First-principles data

Formula; Symmetry; Theory; Result
tetragonal CuZn2(PO4)2; I4cm, no. 108; r²SCAN; "conventional cell volume 717.1 Å³; number of formula units Z 4; volume per atom 13.79 Å³"
tetragonal CrF2; P42/mnm, no. 136; r2SCAN+rVV10; conventional cell volume (6 atoms) 81.06 Å³